{"formula": "CsNiO₂", "sg": "#61", "xc": "r2SCAN+U", "largest atomic magnetic moment [μ_B]": 1.79, "μ_0M_s [T]": 0.00, "E(lowest non-FM order) − E(FM) [meV per magnetic atom]": -277}
{"formula": "AgPtF6", "sg": "P-1", "xc": "r2SCAN shifted to the HSE06 gap", "refractive index n for 589 nm light polarised at 44° to the c axis": 2.56, "principal refractive index at 589 nm (51° from a)": 2.73, "refractive index for 589 nm light polarised at an angle of 37° to the b-axis": 2.81}
{"formula": "Cu2Mn3Ti(PO4)6", "sg": "P1", "xc": "r2SCAN+U", "modulus of rigidity [GPa]": 46.4, "tensile modulus [GPa]": 120, "Poisson's ratio": 0.30, "calculated density [g/cc]": 3.53, "K [GPa]": 97.1, "universal anisotropic index": 0.57}
{"formula": "Mn₆OF₁₁", "sg": "#8", "xc": "r2SCAN+U", "effective density of states in the valence band at room temperature [cm⁻³]": 2.5e+20, "spacing between the uppermost valence band and the next one of like spin [eV]": 0.59, "absolute VBM↑–VBM↓ separation [eV]": 0.73}
{"formula": "Be₈PbGe₇P₁₆", "sg": "#81", "xc": "r²SCAN", "formation energy [eV atom⁻¹]": -0.30}
{"formula": "Sc2Ag3Au", "sg": "P4mm", "xc": "r²SCAN", "formation energy [eV atom⁻¹]": -0.46}
{"formula": "Fr₂Np₂O₇", "sg": "#12", "xc": "r²SCAN", "modulus of rigidity [GPa]": 19.0, "tensile modulus [GPa]": 50.7, "Poisson's ratio": 0.34, "calculated density [g/cc]": 7.75, "K [GPa]": 42.0, "universal anisotropic index": 3.3}
{"formula": "Y₆MnSn₂S₁₄", "sg": "#143", "xc": "r²SCAN", "vibrational free energy F_vib at T = 50 K [meV/atom]": 36, "vibrational free energy F_vib at T = 100 K [meV/atom]": 33, "vibrational free energy F_vib at T = 200 K [meV/atom]": 16, "vibrational free energy F_vib at T = 298 K [meV/atom]": -11, "vibrational free energy F_vib at T = 600 K [meV/atom]": -136, "vibrational free energy F_vib at T = 1000 K [meV/atom]": -361}
{"formula": "Zn₂P₂S₇", "sg": "#5", "xc": "r2SCAN + SOC", "SOC-induced valence-band spin splitting [meV]": 1, "conduction-band spin splitting [meV]": 0.00}
{"formula": "brownmillerite Sr2In2O5", "sg": "Ima2", "case": "holes", "xc": "HSE06 + SOC", "Seebeck coefficient at 900 K and a carrier concentration of 1e+18 cm⁻³ [μV K⁻¹]": 624, "Seebeck coefficient at 900 K and a carrier concentration of 1e+19 cm⁻³ [μV K⁻¹]": 426, "Seebeck coefficient at 900 K and a carrier concentration of 1e+20 cm⁻³ [μV K⁻¹]": 228, "Seebeck coefficient at 900 K and a carrier concentration of 1e+21 cm⁻³ [μV K⁻¹]": 51}
{"formula": "SrTiN₂O₈", "sg": "#15", "case": "-3.6% biaxial strain parallel to (100), zero out-of-plane strain", "xc": "r²SCAN", "calculated lowest direct bandgap [eV]": 2.592}
{"formula": "Tl2SbSe3", "sg": "C2/m", "case": "121Sb Mössbauer spectrum", "xc": "r2SCAN+rVV10", "isomer shift at Sb nuclei (InSb standard) [mm/s]": -7.72}
{"formula": "BeGeN2", "sg": "I-42d", "xc": "r²SCAN", "powder d_eff [pm/V]": 3.35, "maximum SHG coefficient d for parallel pump and harmonic polarizations [pm/V]": 4.58, "Miller's ratio [pm/V]": 0.055}
{"formula": "Au₅Al", "sg": "#65", "xc": "MACE-MPA-0 (machine-learned potential)", "lowest optical-branch frequency at the BZ center (negative for an imaginary mode) [cm^-1]": 41.94}
{"formula": "K₂NiFe(CN)₆", "sg": "#225", "xc": "r2SCAN shifted to the HSE06 gap", "photon energy at which the direct absorption coefficient reaches 10 μm⁻¹ [eV]": 7.15, "α at 589 nm (direct transitions only) [per μm]": 0.00, "photovoltaic efficiency limit of a 0.5 μm film from direct optical transitions [%]": 0.0}
{"formula": "SrCu2O3", "sg": "Cmmm", "xc": "r²SCAN", "stiffness coefficient c44 [GPa]": 18.5, "stiffness coefficient c55 [GPa]": 33.0, "stiffness coefficient c66 [GPa]": 105}
{"formula": "Hf2RuAl3", "sg": "R-3m", "case": "neutral C interstitial, 24-atom cell", "xc": "r²SCAN", "DOS within ~0.4 eV of E_F [states/eV per atom]": 0.602}
{"formula": "Li2CdSnS3Se", "sg": "Cm", "xc": "PET-MAD-S 1.6 (machine-learned potential)", "formation energy [eV atom⁻¹]": -1.01}
{"formula": "Sc3Cu3Zn8", "sg": "Immm", "xc": "r²SCAN", "resistivity × MFP, worst axis [×10⁻¹⁶ Ω m²]": 14.4}
{"formula": "InBi(101̄1)", "sg": "#186", "case": "In termination above Bi", "xc": "r2SCAN+rVV10", "workfunction [eV]": 4.56}
{"formula": "BaLaAlTe₄", "sg": "#11", "xc": "r2SCAN+rVV10", "formation energy [eV atom⁻¹]": -1.47}
{"formula": "Ba₃In(BO₃)₃", "sg": "#148", "xc": "r²SCAN", "stiffness coefficient c15 [GPa]": 10.3}
{"formula": "CdRh₂Al", "sg": "#225", "xc": "HISS", "DOS within ~0.2 eV of E_F [states/eV per atom]": 0.237, "average Fermi velocity [10⁵ m/s]": 9.480, "Voigt–Reuss–Hill shear modulus [GPa]": 80.62, "Hill-averaged Young's modulus [GPa]": 212.2, "single-crystal elastic constant C11 [GPa]": 292.1, "single-crystal elastic constant C12 [GPa]": 142.8}
{"formula": "CuMnO₂", "sg": "#12", "xc": "r2SCANh", "formation energy [eV atom⁻¹]": -1.54}